Calculated properties

Within DD-RSH-CAM, H on O's site in Si2ON2 in Cmc21 (remark: further charges may be stable) is found to have a donor level (1+/0) above E_v of 4.85 eV, a donor level (1+/0) below E_c of 3.28 eV, an acceptor level (0/1-) above E_v of 5.04 eV and an acceptor level (0/1-) below E_c of 3.10 eV. Within r2SCAN and r2SCAN+rVV10, caesium tetrachloroaurate (CsAuCl₄) in C2/c is found to have an electronic contribution to the dielectric constant of 3.38, an ionic dielectric constant ε_ion of 1.77, a real part of the refractive index of 1.84, a Δn of 0.247, a normal-incidence reflectance below the band gap of 0.087 and an electronic contribution to the polarizability of 19.1 Å³ per formula unit.